Formula  Symmetry  Theory  Result
tetragonal Ti4WCu3  P4/mmm  EAM (force field)  volume of the unit cell (8 atoms) 122.2 Å³
Cs3Ho2ScTe6  C2/m  r2SCAN+rVV10  volume of the unit cell (24 atoms) 897.4 Å³; volume per atom 37.39 Å³
trigonal IrCoNiSi6  P3m1  PET-OMat-S (machine-learned potential)  volume of the unit cell (Z = 1) 125.3 Å³; volume per atom 13.92 Å³
YInN2  P3m1  PET-OMAD-S (machine-learned potential)  volume of the unit cell (Z = 1) 66.31 Å³; volume per atom 16.58 Å³
tetragonal BaMg2Sb2  I4/mmm  PET-MAD-S 1.6 (machine-learned potential)  volume of the unit cell (10 atoms) 308.3 Å³
hexagonal-diamond Ge  P63/mmc  PBEsol  volume of the unit cell 91.82 Å³; number of atoms in the cell 4
K4SrSi3O9  Ama2  r2SCAN  volume of the unit cell (Z = 4) 1042 Å³
monoclinic CaSiF6·2H2O  P21/c  r2SCAN  volume of the unit cell (Z = 4) 536.5 Å³
tetragonal YRu2P2  I4/mmm  HSEsol  volume of the unit cell (10 atoms) 150.3 Å³
wurtzite BAs  P63mc  vdW-DF3-opt1  volume of the unit cell (4 atoms) 55.10 Å³
orthorhombic Bi2GeO5  Cmc21  PBEsol  volume of the unit cell (32 atoms) 461.7 Å³
Ag8In  I4/mmm  PET-OMat-S (machine-learned potential)  volume of the unit cell (18 atoms) 329.6 Å³
tetragonal Sc2BC2  I4/mmm  r2SCAN+rVV10  volume of the unit cell (Z = 2) 117.7 Å³; volume per atom 11.77 Å³
HfCu2Si2  I4/mmm  MS2  volume of the unit cell 138.3 Å³; number of formula units Z 2
tetragonal Sr2SiO4  I4/mmm  r2SCAN  volume of the unit cell (14 atoms) 168.0 Å³
orthorhombic Nb12NiAl3  Pmmm  r2SCAN  volume of the unit cell 274.1 Å³; number of formula units Z 1; volume per atom 17.13 Å³
cubic NaCaTiBiO6  F-43m  MACE-MPA-0 (machine-learned potential)  volume of the unit cell 530.5 Å³; number of atoms in the cell 40
rhombohedral MoO2  R3m  r2SCAN+D3(BJ)  volume of the unit cell (hexagonal axes, 9 atoms) 101.0 Å³
cubic Ac  Fm-3m  r2SCAN  volume of the unit cell 185.0 Å³; number of atoms in the cell 4
Na3AlAs2  Ibam  LDA  volume of the unit cell (Z = 4) 548.3 Å³; volume per atom 22.84 Å³
orthorhombic Sr4MgZnN4  Cmmm  r2SCAN  volume of the unit cell 392.3 Å³; number of atoms in the cell 20
MgCu2-type BaRh2  -  r2SCAN  volume of the unit cell (24 atoms) 485.3 Å³
rhombohedral Al5Bi2AsSb2  R3m  optB88-vdW  volume of the unit cell (hexagonal axes, Z = 3) 893.6 Å³; volume per atom 29.79 Å³
orthorhombic TeOCl2  Pca21  rVV10  volume of the unit cell (16 atoms) 360.3 Å³